Computed values

La3Pt2RuSn3 (space group P-62m) was studied in r2SCAN, where its unscreened Drude plasma frequency ħω_p equals 3.01 eV, its lowest of the three principal unscreened plasma energies equals 2.93 eV, its lowest-energy plasmon equals 13.33 eV, its αs (opaque sample) equals 51 %, its daylight transmission at 10 nm thickness equals 27 % and its spectral width of the indefinite-permittivity range equals 0.00 eV.
B2IrLa2N2Rh (space group P-4m2) was studied in r2SCAN, where its unscreened Drude plasma frequency ħω_p equals 3.68 eV, its lowest of the three principal unscreened plasma energies equals 3.50 eV, its lowest-energy plasmon equals 12.42 eV, its αs (opaque sample) equals 58 %, its daylight transmission at 10 nm thickness equals 31 % and its spectral width of the indefinite-permittivity range equals 0.00 eV.
Ag2MgRh (space group P4/mmm) was studied in r2SCAN, where its unscreened Drude plasma frequency ħω_p equals 5.32 eV, its lowest of the three principal unscreened plasma energies equals 4.97 eV, its plasmonic quality factor −ε1/ε2 at 633 nm equals 0.19, its αs (opaque sample) equals 40 %, its daylight transmission at 10 nm thickness equals 26 % and its spectral width of the indefinite-permittivity range equals 0.00 eV.
Within r2SCAN, AgIn2Mg5Rh2 (space group P4/mbm) is found to have an unscreened Drude plasma frequency ħω_p of 4.32 eV, a lowest of the three principal unscreened plasma energies of 3.24 eV, a lowest-energy plasmon of 12.25 eV, a plasmonic quality factor −ε1/ε2 at 633 nm of 0.67, an αs (opaque sample) of 31 % and a daylight transmission at 10 nm thickness of 27 %.
Sc2Nb3Ge3 (space group Amm2) was studied in r2SCAN, where its unscreened Drude plasma frequency ħω_p equals 2.02 eV, its lowest of the three principal unscreened plasma energies equals 1.42 eV, its lowest-energy plasmon equals 18.41 eV, its αs (opaque sample) equals 46 %, its daylight transmission at 10 nm thickness equals 23 % and its spectral width of the indefinite-permittivity range equals 0.00 eV.
ordered Sc2Mg0.5Zn2.5 (space group P4/mmm) was studied in r2SCAN, where its unscreened Drude plasma frequency ħω_p equals 3.77 eV, its lowest of the three principal unscreened plasma energies equals 3.16 eV, its lowest-energy plasmon equals 13.16 eV, its plasmonic quality factor −ε1/ε2 at 633 nm equals 0.16, its αs (opaque sample) equals 43 % and its daylight transmission at 10 nm thickness equals 27 %.
Within r2SCAN, C2Co2La3N3 (space group I4/mmm) is found to have an unscreened Drude plasma frequency ħω_p of 3.29 eV, a lowest of the three principal unscreened plasma energies of 2.11 eV, a lowest-energy plasmon of 13.59 eV, an αs (opaque sample) of 61 %, a daylight transmission at 10 nm thickness of 38 % and a spectral width of the indefinite-permittivity range of 0.00 eV.
MnNi4Pt (space group Cmmm) was studied in r2SCAN, where its unscreened Drude plasma frequency ħω_p equals 5.53 eV, its plasmonic quality factor −ε1/ε2 at 633 nm equals 0.41, its αs (opaque sample) equals 34 %, its daylight transmission at 10 nm thickness equals 20 %, its spectral width of the indefinite-permittivity range equals 0.00 eV and its average interband ε₂ between 800 and 2500 nm equals 40.
Within r2SCAN, YPd2Sb (space group Fm-3m) is found to have an unscreened Drude plasma frequency ħω_p of 3.49 eV, a lowest-energy plasmon of 12.71 eV, a plasmonic quality factor −ε1/ε2 at 633 nm of 0.19, an αs (opaque sample) of 49 %, a daylight transmission at 10 nm thickness of 32 % and an average interband ε₂ between 800 and 2500 nm of 20.
Within r2SCAN, NiPd2Pt (space group P4mm) is found to have an unscreened Drude plasma frequency ħω_p of 6.56 eV, a lowest of the three principal unscreened plasma energies of 5.83 eV, a plasmonic quality factor −ε1/ε2 at 633 nm of 1.0, an αs (opaque sample) of 24 %, a daylight transmission at 10 nm thickness of 23 % and a spectral width of the indefinite-permittivity range of 0.00 eV.
Within r2SCAN, LaMgPd4Sb2 (space group R-3m) is found to have an unscreened Drude plasma frequency ħω_p of 4.02 eV, a lowest of the three principal unscreened plasma energies of 1.93 eV, a lowest-energy plasmon of 12.50 eV, a plasmonic quality factor −ε1/ε2 at 633 nm of 0.26, an αs (opaque sample) of 45 % and a daylight transmission at 10 nm thickness of 40 %.
BeNpP (space group P63/mmc) was studied in r2SCAN, where its unscreened Drude plasma frequency ħω_p equals 2.39 eV, its lowest-energy plasmon equals 16.54 eV, its αs (opaque sample) equals 49 %, its daylight transmission at 10 nm thickness equals 33 % and its average interband ε₂ between 800 and 2500 nm equals 31.
In2Mg3Pd2 (space group R-3m) was studied in r2SCAN, where its unscreened Drude plasma frequency ħω_p equals 6.30 eV, its lowest of the three principal unscreened plasma energies equals 3.57 eV, its lowest-energy plasmon equals 12.48 eV, its plasmonic quality factor −ε1/ε2 at 633 nm equals 0.22, its αs (opaque sample) equals 32 % and its daylight transmission at 10 nm thickness equals 23 %.
As2PtSr (space group P2/m) was studied in r2SCAN, where its unscreened Drude plasma frequency ħω_p equals 2.40 eV, its lowest of the three principal unscreened plasma energies equals 1.66 eV, its lowest-energy plasmon equals 11.89 eV, its αs (opaque sample) equals 60 %, its daylight transmission at 10 nm thickness equals 31 % and its spectral width of the indefinite-permittivity range equals 0.00 eV.
Al2Pd8Sb (space group Imm2) was studied in r2SCAN, where its unscreened Drude plasma frequency ħω_p equals 4.76 eV, its lowest of the three principal unscreened plasma energies equals 4.52 eV, its plasmonic quality factor −ε1/ε2 at 633 nm equals 0.20, its αs (opaque sample) equals 37 %, its daylight transmission at 10 nm thickness equals 27 % and its spectral width of the indefinite-permittivity range equals 0.00 eV.
IrZn2 (space group Cmcm) was studied in r2SCAN, where its unscreened Drude plasma frequency ħω_p equals 5.22 eV, its lowest of the three principal unscreened plasma energies equals 4.06 eV, its lowest-energy plasmon equals 18.18 eV, its αs (opaque sample) equals 44 %, its daylight transmission at 10 nm thickness equals 25 % and its spectral width of the indefinite-permittivity range equals 0.00 eV.
Within r2SCAN, TiTaGaN (space group P-6m2) is found to have an unscreened Drude plasma frequency ħω_p of 4.29 eV, a lowest of the three principal unscreened plasma energies of 2.48 eV, a lowest-energy plasmon of 17.00 eV, an αs (opaque sample) of 44 %, a daylight transmission at 10 nm thickness of 21 % and a spectral width of the indefinite-permittivity range of 0.04 eV.
MgSc2Sn3 (space group C2/c) was studied in r2SCAN, where its unscreened Drude plasma frequency ħω_p equals 2.89 eV, its lowest of the three principal unscreened plasma energies equals 2.55 eV, its lowest-energy plasmon equals 14.16 eV, its αs (opaque sample) equals 39 %, its daylight transmission at 10 nm thickness equals 15 % and its spectral width of the indefinite-permittivity range equals 0.00 eV.
Within r2SCAN, BaRh (space group Cmcm) is found to have an unscreened Drude plasma frequency ħω_p of 3.05 eV, a lowest of the three principal unscreened plasma energies of 2.00 eV, a lowest-energy plasmon of 8.15 eV, an αs (opaque sample) of 53 %, a daylight transmission at 10 nm thickness of 28 % and a spectral width of the indefinite-permittivity range of 0.20 eV.
AuSn5As4 (space group I4/mmm) was studied in r2SCAN, where its unscreened Drude plasma frequency ħω_p equals 7.05 eV, its lowest of the three principal unscreened plasma energies equals 5.18 eV, its lowest-energy plasmon equals 15.61 eV, its plasmonic quality factor −ε1/ε2 at 633 nm equals 0.54, its αs (opaque sample) equals 23 % and its daylight transmission at 10 nm thickness equals 11 %.
Within r2SCAN, Ca2Pd2Zn (space group C2/c) is found to have an unscreened Drude plasma frequency ħω_p of 4.10 eV, a lowest of the three principal unscreened plasma energies of 3.45 eV, a lowest-energy plasmon of 7.29 eV, a plasmonic quality factor −ε1/ε2 at 633 nm of 0.57, an αs (opaque sample) of 38 % and a daylight transmission at 10 nm thickness of 41 %.
CoCrFe4 (space group P4/mmm) was studied in r2SCAN, where its unscreened Drude plasma frequency ħω_p equals 4.13 eV, its lowest of the three principal unscreened plasma energies equals 3.55 eV, its lowest-energy plasmon equals 7.02 eV, its αs (opaque sample) equals 40 %, its daylight transmission at 10 nm thickness equals 18 % and its spectral width of the indefinite-permittivity range equals 0.00 eV.
Within r2SCAN, IrPt3Sc4 (space group Pmmm) is found to have an unscreened Drude plasma frequency ħω_p of 6.59 eV, a lowest of the three principal unscreened plasma energies of 5.96 eV, a lowest-energy plasmon of 2.61 eV, a width of the transparent region above the plasmon frequency of 0.00 eV, a plasmonic quality factor −ε1/ε2 at 633 nm of 0.92 and an αs (opaque sample) of 35 %.
Rh2Sb2Sc (space group Pmmn) was studied in r2SCAN, where its unscreened Drude plasma frequency ħω_p equals 3.33 eV, its lowest of the three principal unscreened plasma energies equals 2.15 eV, its lowest-energy plasmon equals 17.32 eV, its αs (opaque sample) equals 48 %, its daylight transmission at 10 nm thickness equals 29 % and its spectral width of the indefinite-permittivity range equals 0.00 eV.